DFT results

formula, method, theoretical energy gap of the bottom layer [eV], theoretical energy gap of the top layer [eV]
MoTe2/PbI2 bilayer, HSE06 with r2SCAN's spin-orbit shift, 2.54, 1.37
MoSeS on PbI2, HSE06 with r2SCAN's spin-orbit shift, 2.54, 1.94
ZrS3/phosphorene bilayer, HSE06 with r2SCAN's spin-orbit shift, 1.554, 2.013
MoS2/MoTeSe bilayer, HSE06 with r2SCAN's spin-orbit shift, 1.59, 2.07
YOBr/arsenene bilayer, HSE06 with r2SCAN's spin-orbit shift, 2.12, 5.89
PtSeS/WS2 bilayer, HSE06 with r2SCAN's spin-orbit shift, 2.04, 2.11
BiOCl/MgAl2Se4 bilayer, HSE06 with r2SCAN's spin-orbit shift, 2.10, 3.51
GaGeTe/MgAl2Se4 bilayer, HSE06 with r2SCAN's spin-orbit shift, 2.10, 1.58
MoSeTe on Mo0.75W0.25S2, HSE06 with r2SCAN's spin-orbit shift, 2.06, 1.59
HfS2/ZrS2 bilayer, HSE06 with r2SCAN's spin-orbit shift, 1.98, 2.01
MoTe2/MoSi2N4 bilayer, HSE06 with r2SCAN's spin-orbit shift, 2.40, 1.37
LaOCl on GaGeTe, HSE06 with r2SCAN's spin-orbit shift, 1.58, 5.90
ZrSeS on BiTeI, HSE06 with r2SCAN's spin-orbit shift, 1.17, 1.38
PtS2 on Mo0.25W0.75Se2, HSE06 with r2SCAN's spin-orbit shift, 1.74, 2.62
MoSSe/antimonene bilayer, HSE06 with r2SCAN's spin-orbit shift, 1.47, 1.94